1. AlFe2Ni in #216: DFT-PBEsol cell volume V (Z = 4) 181.1 Å³, volume per atom 11.32 Å³
2. La2N5Sc3 in #71: PET-OMAD-S (machine-learned potential) cell volume V (20 atoms) 273.1 Å³
3. Ti4MoNi in P4/mmm: HSEsol cell volume V 88.89 Å³, number of formula units Z 1, volume per atom 14.82 Å³
4. AlIn7Sb8 in #216: r2SCAN+rVV10 cell volume V 2170 Å³, number of formula units Z 4, volume per atom 33.91 Å³
5. Ho2UO6 in Immm: DFT-r2SCAN cell volume V 221.2 Å³, number of formula units Z 2, volume per atom 12.29 Å³
6. AgAl2Ti in #225: DFT-PBE cell volume V 263.4 Å³, number of formula units Z 4
7. AsGa4P3 in #38: PET-OMAD-S (machine-learned potential) cell volume V 331.6 Å³, number of formula units Z 2
8. AuGaSe2 in Cc: r2SCAN+rVV10 cell volume V (16 atoms) 380.6 Å³, volume per atom 23.79 Å³
9. Al3AsSb2 in #9: PET-OMat-S (machine-learned potential) cell volume V 667.2 Å³, number of formula units Z 4
10. Au6Pd in P4/mmm: SevenNet-l3i5 (machine-learned potential) cell volume V (Z = 1) 134.4 Å³, volume per atom 19.20 Å³
11. TiNbMo2 in C2/m: DFT-r2SCAN cell volume V 130.1 Å³, number of formula units Z 2
12. Ta2HfC2Si in I4mm: DFT-PBEsol cell volume V (12 atoms) 170.5 Å³
13. Ca3MgSi2 in Pn-3m: DFT-PBE cell volume V (12 atoms) 343.8 Å³, volume per atom 28.65 Å³
14. Mg2Hg2SSe3 in P3m1: DFT-r2SCAN cell volume V (8 atoms) 216.2 Å³
15. Al4IrSr in #63: DFT-r2SCAN cell volume V (24 atoms) 475.7 Å³
16. Li2GeF6 (lithium hexafluorogermanate) in #162: r2SCAN+D4 cell volume V (9 atoms) 85.77 Å³